Formula & Space group & measured & Method & Remark & Result \\
\hline
Bi2 Ho6 Rh1 & P-62m & - & r²SCAN+rVV10 & - & C_V at 50 K 135.0 J/(mol K); C_V at 100 K 194.4 J/(mol K); C_V at 200 K 216.0 J/(mol K); C_V at 298 K 220.5 J/(mol K); C_V at 600 K 223.2 J/(mol K); C_V at 1000 K 224.1 J/(mol K) \\
SrNiCu2 & R3m & - & DFT (r2SCAN) & - & energy above the convex hull 13 meV/atom; atomisation energy per atom 3.60 eV per atom; DOS(E_F) 0.44 per eV per atom; unenhanced Sommerfeld coefficient γ 4.12 mJ/(mol K²); mass density 5.96 g cm⁻³ \\
A15 Cr₃Rh & Pm-3n & Sommerfeld coefficient 34.6 mJ/(mol K²) (β A15) & PBEsol+DMFT & - & linear specific heat coefficient γ 26.748 mJ/(mol K²) \\
delafossite CuInO₂ & - & - & r²SCAN+U, harmonic & - & r2SCAN+U top-to-bottom frequency ratio of the first phonon gap (1 if gapless) 1.11; E_ZPE (r²SCAN+U) 57.7 meV/atom; S_vib (298 K, r2SCAN+U) 96.4 J/(mol K) \\
TiW4 & I4/m & - & PBEsol+DMFT & - & linear specific heat coefficient γ 6.950 mJ/(mol K²) \\
Ca1 Ga2 Sn1 & P4/mmm & - & DFT (r2SCAN) & - & energy above the convex hull 166 meV/atom; atomisation energy per atom 3.06 eV per atom; DOS(E_F) 0.51 per eV per atom; unenhanced Sommerfeld coefficient γ 4.84 mJ/(mol K²); mass density 5.58 g cm⁻³; formation energy with SOC -0.307 eV per atom \\
Mn2WAl & Fm-3m & - & DFT (r2SCAN) & - & energy above the convex hull 93 meV/atom; atomisation energy per atom 4.58 eV per atom; DOS(E_F) 0.38 per eV per atom; unenhanced Sommerfeld coefficient γ 3.56 mJ/(mol K²); mass density 9.34 g cm⁻³; formation energy with SOC -0.070 eV per atom \\
Hf₀.₅₆Ta₀.₂₇Al₀.₁₇O₂.₀₅ glass & - & - & r²SCAN+rVV10 & a learned potential made the glass & vibrational entropy at 300 K 2.30 k_B per atom; zero point energy E_ZP 72.6 meV/atom \\
Ca1 Ni1 Rh1 & Imma & - & DFT (r2SCAN) & - & energy above the convex hull 12 meV/atom; atomisation energy per atom 4.39 eV per atom; DOS(E_F) 0.60 per eV per atom; unenhanced Sommerfeld coefficient γ 4.23 mJ/(mol K²); mass density 6.86 g cm⁻³ \\
hexagonal Fe₃Sn & - & - & DFT (r2SCAN) & - & vibrational contribution to the entropy at 50 K 12.0 J/(mol K); vibrational contribution to the entropy at 100 K 42.4 J/(mol K); vibrational contribution to the entropy at 200 K 95.6 J/(mol K); vibrational contribution to the entropy at 298 K 132.0 J/(mol K); vibrational contribution to the entropy at 600 K 199.2 J/(mol K); vibrational contribution to the entropy at 1000 K 249.6 J/(mol K) \\
La1 Ni1 P1 & P6₃/mmc & - & DFT (r2SCAN) & - & energy above the convex hull 0.0 meV/atom; atomisation energy per atom 5.27 eV per atom; DOS(E_F) 0.39 per eV per atom; unenhanced Sommerfeld coefficient γ 2.76 mJ/(mol K²); mass density 6.61 g cm⁻³ \\
Nb1 Zn1 & P4/mmm & - & DFT (r2SCAN) & - & energy above the convex hull 67 meV/atom; atomisation energy per atom 4.07 eV per atom; DOS(E_F) 0.43 per eV per atom; unenhanced Sommerfeld coefficient γ 2.04 mJ/(mol K²); mass density 8.28 g cm⁻³ \\